First-principles data

At the r2SCAN meta-GGA level, AsScTe in No. 129 shows an elastic shear modulus of 34 GPa and a tensile modulus of 87 GPa.
According to r2SCAN+rVV10, SrAl2F8 in Cmmm has an elastic shear modulus of 48 GPa and a tensile modulus of 120 GPa.
At the r2SCAN meta-GGA level, CoPdPt intermetallic in No. 63 shows an elastic shear modulus of 78.1 GPa, a tensile modulus of 209 GPa, a Poisson's coefficient ν of 0.34, a calculated density of 14.4 g/cm3, a B of 213 GPa and a universal anisotropy index (5G_V/G$_R$ + K$_V$/K$_R$ − 6) of 0.83.
According to r2SCAN meta-GGA, Y$_2$ZnSi$_2$ (yttrium zinc silicide) in No. 127 has an elastic shear modulus of 55.1 GPa, a tensile modulus of 136 GPa, a Poisson's coefficient ν of 0.24, a calculated density of 4.90 g/cm3, a B of 84.0 GPa and a universal anisotropy index (5G_V/G$_R$ + K$_V$/K$_R$ − 6) of 1.8.
According to r2SCAN meta-GGA, Nd$_5$Ta$_2$O$_{12}$ (neodymium tantalum oxide) in No. 12 has an elastic shear modulus of 64 GPa and a tensile modulus of 169 GPa.
According to r2SCAN+rVV10, C$_{26}$H$_{38}$CuN$_4$O$_8$ in No. 1 has an elastic shear modulus of 5.1 GPa, a tensile modulus of 13.7 GPa, a Poisson's coefficient ν of 0.34, a calculated density of 1.46 g/cm3, a B of 13.2 GPa and a universal anisotropy index (5G_V/G$_R$ + K$_V$/K$_R$ − 6) of 1.9.
According to r2SCAN meta-GGA, SrCu2Se2 in Pnma has an elastic shear modulus of 27.1 GPa, a tensile modulus of 71.6 GPa, a Poisson's coefficient ν of 0.32, a calculated density of 6.06 g/cm3, a B of 66.7 GPa and a universal anisotropy index (5G_V/G$_R$ + K$_V$/K$_R$ − 6) of 0.36.
According to r2SCAN meta-GGA, La15TcO15Se4S8F in Pm has an elastic shear modulus of 32 GPa and a tensile modulus of 86 GPa.
According to r2SCAN meta-GGA, huntite-type B$_4$Ga$_3$O$_{12}$Y has an elastic shear modulus of 70 GPa and a tensile modulus of 188 GPa.
According to r2SCAN meta-GGA, MoMnAlC (molybdenum manganese aluminum carbide) in No. 164 has an elastic shear modulus of 106 GPa, a tensile modulus of 264 GPa, a Poisson's coefficient ν of 0.24, a calculated density of 6.42 g/cm3, a B of 169 GPa and a universal anisotropy index (5G_V/G$_R$ + K$_V$/K$_R$ − 6) of 0.17.
According to r2SCAN meta-GGA, CF$_2$O$_3$Pb$_2$ in No. 60 has an elastic shear modulus of 21.1 GPa, a tensile modulus of 56.3 GPa, a Poisson's coefficient ν of 0.33, a calculated density of 7.40 g/cm3, a B of 53.4 GPa and a universal anisotropy index (5G_V/G$_R$ + K$_V$/K$_R$ − 6) of 0.34.
According to r2SCAN meta-GGA, Sc$_2$HfAl intermetallic in No. 123 has an elastic shear modulus of 50.2 GPa, a tensile modulus of 125 GPa, a Poisson's coefficient ν of 0.25, a calculated density of 5.74 g/cm3, a B of 82.2 GPa and a universal anisotropy index (5G_V/G$_R$ + K$_V$/K$_R$ − 6) of 3.2.
At the r2SCAN meta-GGA level, Fe6Co in R-3m shows an elastic shear modulus of 66 GPa.
At the r2SCAN meta-GGA level, Rh$_3$Bi$_2$Se$_2$ (rhodium bismuth selenide) in No. 12 shows an elastic shear modulus of 26.4 GPa, a tensile modulus of 68.2 GPa, a Poisson's coefficient ν of 0.29, a calculated density of 9.89 g/cm3, a B of 47.1 GPa and a universal anisotropy index (5G_V/G$_R$ + K$_V$/K$_R$ − 6) of 1.0.
At the r2SCAN+rVV10 level, C4H16I4N2O2Pb in P21/c shows an elastic shear modulus of 7.8 GPa, a tensile modulus of 20.4 GPa, a Poisson's coefficient ν of 0.31, a calculated density of 3.52 g/cm3, a B of 17.4 GPa and a universal anisotropy index (5G_V/G$_R$ + K$_V$/K$_R$ − 6) of 0.59.
According to r2SCAN meta-GGA, Ti$_3$Zn$_5$ intermetallic in No. 65 has an elastic shear modulus of 50.4 GPa, a tensile modulus of 131 GPa, a Poisson's coefficient ν of 0.30, a calculated density of 6.47 g/cm3, a B of 109 GPa and a universal anisotropy index (5G_V/G$_R$ + K$_V$/K$_R$ − 6) of 2.1.
At the r2SCAN meta-GGA level, La$_2$Pt intermetallic in No. 123 shows an elastic shear modulus of 15 GPa and a tensile modulus of 43 GPa.
According to r2SCAN meta-GGA, Sr$_6$HfO$_8$ (strontium hafnium oxide) in No. 225 has an elastic shear modulus of 59 GPa and a tensile modulus of 147 GPa.
At the r2SCAN meta-GGA level, YBiO$_4$ (yttrium bismuth oxide) in No. 14 shows an elastic shear modulus of 51 GPa and a tensile modulus of 138 GPa.
At the r2SCAN meta-GGA level, CaNi$_2$Zn$_3$ intermetallic in No. 191 shows an elastic shear modulus of 40 GPa and a tensile modulus of 105 GPa.
At the r2SCAN meta-GGA level, LuZn$_{12}$ intermetallic in No. 139 shows an elastic shear modulus of 60.8 GPa, a tensile modulus of 151 GPa, a Poisson's coefficient ν of 0.24, a calculated density of 8.24 g/cm3, a B of 96.6 GPa and a universal anisotropy index (5G_V/G$_R$ + K$_V$/K$_R$ − 6) of 0.18.
At the r2SCAN+rVV10 level, AgCsHg$_2$Si$_2$Te$_6$ in No. 2 shows an elastic shear modulus of 7 GPa and a tensile modulus of 20 GPa.
According to r2SCAN+rVV10, Ta2IrS6 in C2/m has an elastic shear modulus of 27.4 GPa, a tensile modulus of 68.7 GPa, a Poisson's coefficient ν of 0.25, a calculated density of 7.02 g/cm3, a B of 36.0 GPa and a universal anisotropy index (5G_V/G$_R$ + K$_V$/K$_R$ − 6) of 6.1.
At the r2SCAN meta-GGA level, TiMnIr$_2$ intermetallic in No. 123 shows an elastic shear modulus of 110 GPa, a tensile modulus of 286 GPa, a Poisson's coefficient ν of 0.30, a calculated density of 14.1 g/cm3, a B of 233 GPa and a universal anisotropy index (5G_V/G$_R$ + K$_V$/K$_R$ − 6) of 0.88.